DFT results

Within SevenNet-0+D3(BJ) (machine-learned potential), InGa4P3As2 (space group #160) is found to have a unit cell volume (hexagonal axes) of 663.8 Å³ and a number of formula units Z of 3.
MnFe3Al2B4 (space group #8) was studied in PBEsol, where its cell volume V equals 180.1 Å³ and its number of atoms in the cell equals 20.
InGaAlSb3 (space group P3m1) was studied in PBE, where its unit-cell volume equals 193.3 Å³, its number of atoms in the cell equals 6 and its volume per atom equals 32.22 Å³.
Within r2SCAN, Na5Pd6Pb3 (space group Cm) is found to have a cell volume V (Z = 2) of 595.3 Å³.
Within r2SCAN, CoTi2O4 (space group Fd-3m) is found to have a volume of the unit cell of 605.3 Å³ and a number of formula units Z of 8.
Within r2SCAN+rVV10, chalcopyrite InGaSb2 is found to have a unit-cell volume of 501.9 Å³ and a number of atoms in the cell of 16.
Cs2MnTiTe4 (space group #70) was studied in r2SCAN+rVV10, where its unit cell volume equals 2572 Å³ and its number of formula units Z equals 8.
Within PBEsol, Pb2SnSe2Te (space group #156) is found to have a unit cell volume (6 atoms) of 175.6 Å³.
trigonal YOF was studied in PET-MAD-S 1.6 (machine-learned potential), where its unit cell volume (hexagonal axes) equals 237.0 Å³, its number of formula units Z equals 6 and its volume per atom equals 13.17 Å³.
NiFe2 (space group #139) was studied in MEAM (force field), where its unit-cell volume equals 69.68 Å³ and its number of atoms in the cell equals 6.
Tb2ErN3 (space group #164) was studied in r2SCAN, where its unit cell volume (Z = 1) equals 87.72 Å³ and its volume per atom equals 14.62 Å³.
Within r2SCAN, Ca4LaZn5 (space group #123) is found to have a unit cell volume (Z = 1) of 248.7 Å³.
Tl2RhCl2Br4 (space group #12) was studied in PBEsol, where its cell volume equals 472.6 Å³ and its number of atoms in the cell equals 18.
MoAg (space group Pmma) was studied in PW91, where its unit cell volume equals 66.32 Å³ and its number of atoms in the cell equals 4.
Th2BeSiB2 (space group Imm2) was studied in r2SCAN, where its volume of the unit cell equals 196.8 Å³ and its number of formula units Z equals 2.
Within EAM (force field), TiTaCo6 (space group P-6m2) is found to have a unit cell volume of 99.37 Å³ and a number of atoms in the cell of 8.